{"compound": "VCu5", "space_group": "Cmmm, No. 65", "method": "DFT (PBEsol)", "remark": "not the ground state", "total spin moment [μB/formula unit]": 2.06}